Computed values

compound, space group, theory, result
orthorhombic AgCuIn2, No. 47, DFT-r2SCAN, cell volume V (4 atoms) 75.25 Å³
Zr4CdGa2, Cmmm, DFT-r2SCAN, cell volume V (Z = 2) 278.3 Å³